Crystal; Symmetry; Method; Computed minimum vertical band gap [eV]
ZnSbSe₂I; C2/m; HSE06; 2.084